According to mBEEF, neutral Sb on the As site (site 2 of 2) in As3 In6 P2 Sb1 in P$\bar{4}$m2 (24-atom host supercell, chemical potentials taken from the elemental phases) (remark: doubtful: it includes the strain energy of another functional's geometry) has a formation energy of 0.52 eV.
According to r2SCAN meta-GGA, Al2 Be1 O6 Si1 in P2$_{1}$/c has a formation energy of -3.12 eV/atom.